First-principles data

1. C18H8O6Re2 [#14]: r2SCAN+rVV10 computed smallest direct band-gap energy E_g,dir 3.03 eV, computed energy gap including spin-orbit interaction 3.02 eV
2. Er5Ga3/AlN(000-1) contact: r2SCAN interface energy per unit area 0.90 J m⁻²
3. Pu2H2TeSe [#164]: r2SCAN average net Bader charge per Pu atom 1.67 e, average net Bader charge per H atom -0.58 e, average net Bader charge per Te atom -0.99 e, average net Bader charge per Se atom -1.19 e
4. Sc2CoAuC [P4/mmm]: r2SCAN incompressibility 135 GPa
5. Ba2BiNbO6 [#148]: r2SCAN band-gap shift per unit pressure -24.6 meV/GPa, computed band gap volume deformation potential 3.28 eV, computed dE_g^dir/d ln V 3.30 eV, incompressibility K 134 GPa
6. Pt(001) bonded to Ga2O3(0001) (corundum structure): r2SCAN+rVV10 (remark: this method failed a lab check: a work of adhesion's change between two substrates) interface separation energy 1.53 J m⁻², work of adhesion (capped at twice the metal surface energy) 1.53 J m⁻², wetting angle θ 113 deg
7. HfMn [#221]: r2SCAN real part of the relative permittivity at 633 nm -0.61, imaginary part of the dielectric constant at a wavelength of 633 nm 6.5
8. chalcopyrite MgSnSb2, temperature: 600, bands: hse06, carriers: holes, doping: 19: phonons at Γ and the response to a field (r2SCAN+rVV10) static dielectric constant ε_s (AMSET input) 13.6, effective polar optical phonon energy ħω_po 24 meV
9. PbSiN2 [#122]: RPA@r2SCAN ΔE_f -0.4 eV per atom
10. Pt4AlSi3 [#6]: r2SCAN minimum Pt–Si interatomic distance 2.39 Å, minimum Pt–Al interatomic distance 2.49 Å
11. Ti2GaC MAX phase [P63/mmc]: r2SCAN shear modulus 119 GPa, E 283 GPa, transverse contraction ratio 0.19, ρ_calc 5.41 g/cm³, incompressibility K 151 GPa, universal anisotropy 0.03
12. LaYAsSb (11-20) surface [#160], 8.6 Å film: PBEsol computed bandgap 0.0 eV